First-principles data

We ran r²SCAN on monoclinic Sr3CuIrO6 (C2/c) and found that its shortest Cu–O bond length is 1.98 Å, its shortest Ir–O bond length is 2.00 Å and its shortest Sr–O bond length is 2.48 Å.
When the (10-1) facet of monoclinic silver thiocyanate (S-terminated, with C beneath) is calculated with r²SCAN, the azimuthally averaged tensile surface stress is 0.1 N/m.